According to DFT-r2SCAN, monoclinic Cu1 In1 O6 Si2 in C2/c has a unit-cell volume of 463.2 Å³, a number of formula units Z of 4 and a volume per atom of 11.58 Å³.
At the BEEF-vdW level, OsCl4 in Cmmm shows a unit-cell volume of 265.8 Å³ and a number of formula units Z of 2.
At the DFT-r2SCAN level, ThPb in R-3m shows a unit-cell volume (hexagonal axes, 6 atoms) of 182.1 Å³ and a volume per atom of 30.36 Å³.
According to DFT-r2SCAN, BaSr3H6Br2 in Cm has a unit-cell volume of 457.2 Å³ and a number of formula units Z of 2.
According to DFT-PBEsol, InGaAlN3 in P3m1 has a unit-cell volume (12 atoms) of 148.6 Å³.
According to DFT-r2SCAN, tetragonal O6 Sr3 Ti2 in I4/mmm has a unit-cell volume of 306.6 Å³ and a number of atoms in the cell of 22.
At the DFT-r2SCAN level, WIrSi in Pnma shows a unit-cell volume of 169.6 Å³ and a number of atoms in the cell of 12.
At the PET-OMAD-S (machine-learned potential) level, bcc Ba shows a unit-cell volume (2 atoms) of 116.2 Å³.
At the DFT-PBEsol level, monoclinic Ga1 O3 Sc1 in C2/m shows a unit-cell volume of 235.1 Å³ and a number of formula units Z of 4.
At the PET-OMat-S (machine-learned potential) level, tetragonal Cu1 Ta5 in P4/mmm shows a unit-cell volume (Z = 1) of 103.3 Å³ and a volume per atom of 17.22 Å³.
According to PET-MAD-S 1.6 (machine-learned potential), wurtzite GaSb has a unit-cell volume of 115.7 Å³, a number of formula units Z of 2 and a volume per atom of 28.92 Å³.
According to DFT-r2SCAN, monoclinic Ag2 Br1 Cl3 Cs1 Rb1 in Cm has a unit-cell volume (16 atoms) of 516.6 Å³.
According to DFT-r2SCAN, Er2Pd3In in P-3m1 has a unit-cell volume of 232.7 Å³, a number of formula units Z of 2 and a volume per atom of 19.39 Å³.
According to DFT-r2SCAN, orthorhombic Fe1 Ge1 Ir1 Mn6 in Pmn2₁ has a unit-cell volume of 247.1 Å³, a number of formula units Z of 2 and a volume per atom of 13.73 Å³.
According to DFT-PBEsol, hexagonal La2 Ni1 Pd1 Pt8 in P6₃/mmc has a unit-cell volume (24 atoms) of 427.5 Å³.
At the HISS level, trigonal C1 F2 N2 Sr2 in P-3m1 shows a unit-cell volume of 117.1 Å³, a number of formula units Z of 1 and a volume per atom of 16.73 Å³.
At the DFT-PBEsol level, hexagonal Pt1 Zn1 in P6₃/mmc shows a unit-cell volume of 66.07 Å³ and a number of atoms in the cell of 4.
At the DFT-r2SCAN level, A15 Nb3Ga in Pm-3n shows a unit-cell volume (8 atoms) of 137.4 Å³.
According to MACE-MPA-0 (machine-learned potential), tetragonal Ag1 C1 Cu1 Y2 in P4/mmm has a unit-cell volume of 96.30 Å³ and a number of formula units Z of 1.
According to DFT-r2SCAN, rhombohedral Al3 As8 Ga5 in R3m has a unit-cell volume (hexagonal axes) of 1094 Å³, a number of formula units Z of 3 and a volume per atom of 22.80 Å³.
According to DFT-PBEsol, tetragonal Fe1 Mg1 Te2 in P-4m2 (remark: not the ground state) has a unit-cell volume of 120.5 Å³ and a number of atoms in the cell of 4.
At the DFT-r2SCAN level, orthorhombic Mg1 S4 Sc2 in Cmcm shows a unit-cell volume (28 atoms) of 550.2 Å³ and a volume per atom of 19.65 Å³.
According to DFT-r2SCAN, triclinic F7 Ga1 Pb2 in P-1 has a unit-cell volume (Z = 2) of 295.4 Å³ and a volume per atom of 14.77 Å³.
At the GFN1-xTB (tight binding) level, GeSi7 in R3m shows a unit-cell volume (hexagonal axes, 24 atoms) of 533.6 Å³.